With r2SCAN, we obtain for VCrIrPt (Pmmm, orthorhombic) (remark: metallic, and in good metals electrons carry most of the heat) a bulk over shear modulus of 1.69, a longitudinal sound speed of 5.26 km/s, a transverse sound speed of 3.03 km/s, a mean sound speed of 3.36 km/s, a Debye temperature of 416 K and a minimum lattice thermal conductivity of 1.1 W/(m K).
With r2SCAN+rVV10, we obtain for AuSbTe (P21/c, monoclinic) a nearest neighbours (Au–Sb) of 2.68 Å and a nearest neighbours (Au–Te) of 2.74 Å.